DFT results

## ScRhAl5 in P4/mmm, interstitial C
r2SCAN meta-GGA results
binding energy (BE) of one additional C atom: -0.66 eV
lattice volume expansion due to a single carbon interstitial: 6.2 Å³
change in the cell's net magnetic moment due to a single carbon interstitial: 0.00 μB

## D88 Zr$_{5}$Si$_{3}$, $\mathrm{C_{i}}$ center
r2SCAN meta-GGA results
binding energy (BE) of one additional C atom: 1.82 eV
lattice volume expansion due to a single carbon interstitial: -0.5 Å³
change in the cell's net magnetic moment due to a single carbon interstitial: 0.00 μB